{"compound": "AgTaS3", "space_group": "Cmcm", "system": "W on Ta's site", "method": "r²SCAN with HSE06 band edges", "unpaired electrons (charge +1)": 0.00, "unpaired electrons (charge 0)": 1}
{"compound": "Be2Si2AsP3", "space_group": "C2", "system": "O on P's site, site 2b at 0 0.23 0.5", "method": "r²SCAN with HSE06 band edges", "unpaired electrons (charge +1)": 0.00, "unpaired electrons (charge 0)": 1, "unpaired electrons (charge -1)": 0.00}
{"compound": "HfAs2O7", "space_group": "P21/c", "system": "As(i) defect", "method": "r²SCAN with HSE06 band edges", "remark": "further charges may be stable", "unpaired electrons (charge +3)": 0.00, "unpaired electrons (charge +2)": 1, "unpaired electrons (charge +1)": 0.00, "unpaired electrons (charge -1)": 0.00, "unpaired electrons (charge -2)": 1, "unpaired electrons (charge -3)": 0.00}
{"compound": "InSbO4", "space_group": "P21/c", "system": "Si on Sb's site", "method": "r²SCAN with HSE06 band edges", "unpaired electrons (charge 0)": 1, "unpaired electrons (charge -1)": 0.00}
{"compound": "In2La2BaO7", "space_group": "P42/mnm", "system": "V(Ba) defect", "method": "r²SCAN with HSE06 band edges", "unpaired electrons (charge -1)": 1, "unpaired electrons (charge -2)": 0.00}
{"compound": "CsAu2F7", "space_group": "C2/c", "system": "O on F's site, site 4e at 0 0.68 0.25", "method": "r²SCAN with HSE06 band edges", "remark": "further charges may be stable", "unpaired electrons (charge 0)": 1, "unpaired electrons (charge -1)": 0.00}
{"compound": "orthorhombic CaGe2O5", "system": "Al(Ge) defect, 4e site (0, 0, 0.25)", "method": "r²SCAN with HSE06 band edges", "remark": "further charges may be stable", "unpaired electrons (charge 0)": 1, "unpaired electrons (charge -1)": 0.00}
{"compound": "TiGeO4", "space_group": "Cmmm", "system": "vanadium substituting for Ti", "method": "r²SCAN with HSE06 band edges", "unpaired electrons (charge +1)": 0.00, "unpaired electrons (charge 0)": 1, "unpaired electrons (charge -1)": 2}
{"compound": "antifluorite Mg2Sn", "space_group": "Fm-3m", "system": "Sc on Mg's site", "method": "r²SCAN with HSE06 band edges", "unpaired electrons (charge +1)": 0.00, "unpaired electrons (charge 0)": 1}
{"compound": "ordered In0.5Al0.5Sb", "space_group": "R3m", "system": "Al(i) defect", "method": "r²SCAN+rVV10 with HSE06 band edges", "remark": "further charges may be stable", "unpaired electrons (charge +2)": 1, "unpaired electrons (charge +1)": 0.00}
{"compound": "paracelsian-type Ga2SrSi2O8", "system": "V(Si) defect, 4e site (0.45, 0.7, 0.06)", "method": "r²SCAN with HSE06 band edges", "unpaired electrons (charge +2)": 0.00, "unpaired electrons (charge +1)": 1, "unpaired electrons (charge 0)": 0.00, "unpaired electrons (charge -1)": 1, "unpaired electrons (charge -2)": 0.00, "unpaired electrons (charge -3)": 1}
{"compound": "CoYO3", "space_group": "Pnma", "system": "Y(i) defect", "method": "r²SCAN with HSE06 band edges", "remark": "further charges may be stable", "unpaired electrons (charge +3)": 0.00, "unpaired electrons (charge +2)": 1}
{"compound": "2H-YCuO2", "space_group": "P63/mmc", "system": "F on O's site", "method": "r²SCAN with HSE06 band edges", "unpaired electrons (charge +1)": 0.00, "unpaired electrons (charge 0)": 1, "unpaired electrons (charge -1)": 0.00}
{"compound": "MgGeN2", "space_group": "Cm", "system": "Sb(Ge) defect, at (0.5, 0, 0.51), Wyckoff 2a", "method": "r²SCAN with HSE06 band edges", "remark": "further charges may be stable", "unpaired electrons (charge +1)": 0.00, "unpaired electrons (charge 0)": 1}
{"compound": "brannerite-type V2MgO6", "system": "vanadium-on-Mg antisite defect", "method": "r²SCAN with HSE06 band edges", "unpaired electrons (charge +3)": 0.00, "unpaired electrons (charge +2)": 1, "unpaired electrons (charge +1)": 2, "unpaired electrons (charge 0)": 3}
{"compound": "Ca3InP3", "space_group": "Pnma", "system": "Cr on In's site", "method": "r²SCAN with HSE06 band edges", "unpaired electrons (charge +1)": 2, "unpaired electrons (charge 0)": 3, "unpaired electrons (charge -1)": 4, "unpaired electrons (charge -2)": 5}